When cubic HfS2 (Fd-3m) is calculated with r²SCAN shifted to the HSE06 gap, the refractive index at long wavelengths is 2.75, the electronic permittivity is 7.55, the refractive index at 589 nm is 3.11, the onset of direct absorption at 1 per μm is 1.67 eV, the theoretical onset above band gap is 0.24 eV and the onset of direct absorption at 10 per μm is 2.69 eV. Experiment gives HfS2 (CdI2 type, P-3m1) an electronic permittivity of 6.2 (in the basal plane, 298 K, infrared reflectance). Experiment gives HfS2 (P-3m1) a refractive index of 2.49.

We ran r²SCAN+U+rVV10 shifted to the HSE06 gap on monoclinic MnBr2·4H2O (P21/c) and found that its refractive index at long wavelengths is 1.68, its electronic permittivity is 2.81, its refractive index at 589 nm is 1.70, its birefringence at long wavelengths is 0.061, its birefringence at 589 nm is 0.066 and its Abbe number is 42.

When monoclinic LiICl4 (P21/c) is calculated with r²SCAN+rVV10 shifted to the HSE06 gap, the refractive index at long wavelengths is 2.17, the electronic permittivity is 4.70, the refractive index at 589 nm is 2.30, the birefringence at long wavelengths is 0.531, the birefringence at 589 nm is 0.643 and the Abbe number is 11.

We ran r²SCAN+rVV10 shifted to the HSE06 gap on triclinic Rb2GeOSe2 (P-1) and found that its refractive index at long wavelengths is 1.91, its electronic permittivity is 3.64, its refractive index at 589 nm is 1.98, its birefringence at long wavelengths is 0.293, its birefringence at 589 nm is 0.348 and its Abbe number is 17.